compound, space group, functional, remark, heat of formation [eV atom⁻¹], measured
Hf4S5SeTe2, Pm, rev-vdW-DF2, -, -1.44, -
SrZrN2, R-3m, HSE06 hybrid DFT, -, -1.40, -
Tl3CaCd2F9, P-3m1, r2SCAN meta-GGA, -, -2.59, -
Sc3Te2S2, R-3m, r2SCAN meta-GGA, -, -1.72, -
Li3Mn3VS8, R-3m, r2SCAN meta-GGA, -, -1.11, -
CsLaCdSe3, Cmcm, HSE06 hybrid DFT, -, -1.60, -
C14 HfFe2, -, r2SCAN meta-GGA, -, -0.24, -
CrNb4, I4/m, MACE-MPA-0 (machine-learned potential), -, 0.05, -
SrCuThSe4, P21/m, r2SCAN+rVV10, -, -1.61, -
Ba3WO6, Fm-3m, r2SCAN meta-GGA, -, -2.87, -
Ca3Ta2O8, C2/c, r2SCAN meta-GGA, -, -3.28, -
rock-salt AgBr, Fm-3m, DFT (PBEsol), -, -0.27, "formation enthalpy -100.4 kJ/mol (bromargyrite, 298 K)"
AgLa3Y2, P4/mmm, vdW-DF-cx, doubtful: it includes the strain energy of another functional's geometry, -0.04, -
LaYCuGe, Amm2, DFT (PBEsol), -, -0.54, -
Ni7Sb3, C2/m, r2SCAN meta-GGA, -, -0.03, -
rhombohedral WS2, -, DFT-LDA, -, -1.19, "WS2 (hexagonal, P63/mmc): formation enthalpy -259.4 kJ/mol (298 K)"